DFT results

r²SCAN predicts that Er2Sn2O7 pyrochlore has a n(Er 5d) per atom summed over filled states of 1.1, a mean energy of the filled erbium 5d states measured from the valence band edge of -2.57 eV, a n(Sn 5s) per atom summed over filled states of 0.6, a mean energy of the filled tin 5s states measured from the valence band edge of -6.22 eV, a n(Sn 5p) per atom summed over filled states of 0.9 and a mean energy of the filled tin 5p states measured from the valence band edge of -3.70 eV.
PBEsol predicts that Zr3Ir2Cu [Cmmm, No. 65] (-1.5% uniaxial strain along [001]) has a cell volume per atom of 17 Å^3/atom.
r2SCAN+rVV10 predicts that Ga2AlSb3 [I-4m2] has a formation energy per atom of -0.2 eV atom⁻¹.
r2SCAN with HSE06 band edges predicts that a H interstitial (H_{i}) in B3 BeS (in the growth that favours it most) has a formation energy with the Fermi level at midgap of 2.66 eV.
r²SCAN gives La2Zn3Al5 [P-4m2] a plasma frequency of 3.14 eV, a v_F,rms of 5.95 ×10⁵ m/s, an interconnect figure of merit ρλ of 31.3 ×10⁻¹⁶ Ω m², an ω_p,min of 2.40 eV, a maximum plasma frequency of 3.46 eV and a ρ × λ (best axis) of 26.8 ×10⁻¹⁶ Ω m².
PET-OMAD-S (machine-learned potential) gives Ta2TiSi2C5 [P3m1, No. 156] (P3m1 order with 30% unlike pairs) a Debye temperature from elastic constants of 476.8 K.
r2SCAN+U gives NaTl2CeBr6 [P2_1/c, No. 14] a depth of the opposite-spin VBM below the overall VBM of 1.02 eV and an energy of the other spin channel's band edge above the conduction band minimum of 0.85 eV.
r²SCAN gives Au2ZrGa [Fm-3m, No. 225] a wavelength of the dip in R(λ) of 410 nm and a reflectivity at the dip of 43 %.